Computed values

Compound, Space group, System, Functional, Result
Cu7O4(TeO4)2(SO4)2, P-1, -, r²SCAN, plasma frequency 0.68 eV; rms Fermi velocity 1.02 ×10⁵ m/s; resistivity times mean free path 117 ×10⁻¹⁶ Ω m²; lowest plasma frequency 0.36 eV; highest plasma frequency 1.03 eV; resistivity times mean free path along best axis 55.7 ×10⁻¹⁶ Ω m²
Pt2 Rh1 Sc1, "P4/mmm, #123", -, N12-SX, density of states within about 0.2 eV of the Fermi level 0.441 states/eV per atom; mean Fermi velocity 6.738 10⁵ m/s
"tetragonal CdSnP2(100)/cubic CuBr(100) interface, lattice match 2", -, -, r2SCAN+rVV10, work of separation 0.95 J/m²; shortest distance across 2.16 Å; interface dipole -0.42 eV
Br6 K1 Li2 Np1, "R3, #146", -, r2SCAN+U, nearest neighbours (Li–Br) 2.67 Å; nearest neighbours (Np–Br) 2.92 Å; nearest neighbours (K–Br) 3.18 Å
C16H20N8O8Zn, "P-1, #2", -, r2SCAN+rVV10, elastic constant (C24) 20.8 GPa; elastic constant (C25) 9.6 GPa; elastic constant (C26) 13.0 GPa; elastic constant (C34) 10.9 GPa; elastic constant (C35) 1.3 GPa; elastic constant (C36) 4.8 GPa
cubic Y2O3, "Ia-3, #206", Vac_Y-N_O associate, PBE0, transition level above valence band (+4/+2) 1.24 eV; transition level above valence band (+2/+1) 2.59 eV; transition level above valence band (+1/0) 2.82 eV; transition level above valence band (0/-3) 3.64 eV
Mn2 Na2 O1 Se2, "I4/mmm, #139", -, r²SCAN, distance to the next valence band of its spin 0.83 eV
Au3 Cu6 Ga1, "P21/m, #11", -, r²SCAN, plasma frequency 6.43 eV; rms Fermi velocity 8.72 ×10⁵ m/s; resistivity times mean free path 11.0 ×10⁻¹⁶ Ω m²; lowest plasma frequency 6.20 eV; highest plasma frequency 6.75 eV; resistivity times mean free path along best axis 9.82 ×10⁻¹⁶ Ω m²
As1 O5 Ta1, "P4/n, #85", -, r²SCAN, rms displacement along one axis at 298 K (Ta) 0.060 Å; rms displacement along one axis at 298 K (As) 0.067 Å; rms displacement along one axis at 298 K (O) 0.090 Å
LaRuAl3, P63/mmc, -, r²SCAN, colour CIELAB (L*) 75; colour CIELAB (a*) -1; colour CIELAB (b*) 2; colour CIELAB (C*) 3
Co1 Te4 W1, "P63/mmc, #194", -, r2SCAN+rVV10, bulk modulus 46 GPa
UTiI6, C2/m, -, r2SCAN+U+rVV10, elastic constant (C11) 20.6 GPa; elastic constant (C12) 5.1 GPa; elastic constant (C13) 4.0 GPa; elastic constant (C22) 20.4 GPa; elastic constant (C23) 4.1 GPa; elastic constant (C33) 44.2 GPa